- K3BaPu2O9 (space group Cm): r²SCAN effective DOS Nv (T = 300 K) 2.8e+20 per cm³, VB1–VB2 splitting in the spin channel of the VBM 0.84 eV, separation of the valence-band edges of the two spin channels 1.16 eV
- Mg4Y3S8 (space group C2/m): r²SCAN Re(ε) at 633 nm 4.3, ε″(633 nm) 0.26
- LaYMg (space group I4mm): r²SCAN spontaneous magnetization 0.089 T, Fermi-level spin polarization -8 %
- PdNiGe2O8 (space group Imm2): PET-MAD-S 1.6 (machine-learned potential) V/N 9.5 Å^3/atom
- Au2SbTe (space group P-6m2): GGA-PBEsol (remark: without LO-TO splitting) highest-frequency Γ mode without LO–TO splitting 153 cm-1
- HfTiCu (space group P4/nmm), (110) surface, 6.5 Å film: r²SCAN mean nearest-neighbor separation 2.617 angstrom, separation of the film's two opposite outermost atomic planes 4.358 angstrom, shortest interatomic distance 2.538 angstrom
- NbK3Se4 (space group Pnma), Mn-on-Nb substitution (Mn_{Nb}): r2SCAN+rVV10 with HSE06 band edges (remark: further charges may be stable) ZPL for capture of a valence-band hole (initial charge state -1) 1.54 eV, lattice relaxation energy for hole capture by the -1 charge state 0.55 eV, ⟨ħω⟩ (h⁺ capture, initial q = -1) 17 meV, lower bound on the Huang–Rhys factor S for hole capture in charge state -1 32.1, crossing-point barrier for nonradiative multiphonon hole capture by the center in charge state -1 0.44 eV, luminescence band maximum for radiative capture of a hole by the defect with charge -1 0.99 eV
- RuBaAs (space group P4/nmm): r2SCAN+rVV10 ħω_p (intraband, unscreened) 2.29 eV, smallest principal Drude plasma energy ħω_p 1.84 eV, ħω of the lowest plasmon 10.24 eV, solar absorptivity of the opaque material 58 %, T_lum (film thickness 10 nm) 46 %, energy width ΔE of the hyperbolic window 0.00 eV